* Nb4BaO6 [P4/mmm, #123]: r2SCAN mean linear CTE at 300 K 6.6 ×10⁻⁶ K⁻¹, mean α_L (300–1000 K) 7.7 ×10⁻⁶ K⁻¹, fully quasi-harmonic thermal expansion coefficient at 300 K 6.9 ×10⁻⁶ K⁻¹, thermodynamic Gruneisen parameter (300 K) 1.52, thermal pressure coefficient γ_V at 300 K 3.9 MPa/K, ZPE-induced relative change in equilibrium volume 0.56 % of volume
* wurtzite InN [P63mc]: r2SCAN mean linear CTE at 300 K 3.9 ×10⁻⁶ K⁻¹, mean α_L (300–1000 K) 5.2 ×10⁻⁶ K⁻¹, fully quasi-harmonic thermal expansion coefficient at 300 K 3.9 ×10⁻⁶ K⁻¹, thermodynamic Gruneisen parameter (300 K) 0.77, thermal pressure coefficient γ_V at 300 K 1.6 MPa/K, ZPE-induced relative change in equilibrium volume 0.59 % of volume; vs expt.: linear thermal expansion coefficient = 3.83 10⁻⁶/K
* MgCdTe2 [R3m]: r²SCAN+rVV10 mean linear CTE at 300 K 4.9 ×10⁻⁶ K⁻¹, mean α_L (300–1000 K) 5.3 ×10⁻⁶ K⁻¹, fully quasi-harmonic thermal expansion coefficient at 300 K 5.0 ×10⁻⁶ K⁻¹, thermodynamic Gruneisen parameter (300 K) 0.50, thermal pressure coefficient γ_V at 300 K 0.58 MPa/K, ZPE-induced relative change in equilibrium volume 0.35 % of volume
* B33 PtHf: r2SCAN mean linear CTE at 300 K 7.9 ×10⁻⁶ K⁻¹, mean α_L (300–1000 K) 8.1 ×10⁻⁶ K⁻¹, fully quasi-harmonic thermal expansion coefficient at 300 K 8.3 ×10⁻⁶ K⁻¹, electronic contribution to the thermal expansion coefficient 0.1 ×10⁻⁶ K⁻¹, thermodynamic Gruneisen parameter (300 K) 1.99, thermal pressure coefficient γ_V at 300 K 4.4 MPa/K
* Ga2GeSe [I-42d, #122]: r2SCAN mean linear CTE at 300 K 8.9 ×10⁻⁶ K⁻¹, mean α_L (300–1000 K) 9.4 ×10⁻⁶ K⁻¹, fully quasi-harmonic thermal expansion coefficient at 300 K 9.3 ×10⁻⁶ K⁻¹, thermodynamic Gruneisen parameter (300 K) 0.95, thermal pressure coefficient γ_V at 300 K 1.6 MPa/K, ZPE-induced relative change in equilibrium volume 0.42 % of volume
* AlMnLa3S7 [P6_3, #173]: r2SCAN mean linear CTE at 300 K 10.7 ×10⁻⁶ K⁻¹, mean α_L (300–1000 K) 11.3 ×10⁻⁶ K⁻¹, fully quasi-harmonic thermal expansion coefficient at 300 K 11.4 ×10⁻⁶ K⁻¹, thermodynamic Gruneisen parameter (300 K) 1.14, thermal pressure coefficient γ_V at 300 K 1.9 MPa/K, ZPE-induced relative change in equilibrium volume 0.46 % of volume
* 2H-silicon: r2SCAN mean linear CTE at 300 K 2.8 ×10⁻⁶ K⁻¹, mean α_L (300–1000 K) 3.8 ×10⁻⁶ K⁻¹, fully quasi-harmonic thermal expansion coefficient at 300 K 2.8 ×10⁻⁶ K⁻¹, thermodynamic Gruneisen parameter (300 K) 0.49, thermal pressure coefficient γ_V at 300 K 0.79 MPa/K, ZPE-induced relative change in equilibrium volume 0.48 % of volume; vs expt.: Si (Fd-3m): Grüneisen parameter = 0.44 (298 K, heat capacity taken from Debye model, expansion and bulk modulus); Si (diamond, Fd-3m): linear thermal expansion coefficient = 2.5 10⁻⁶/K (300 K)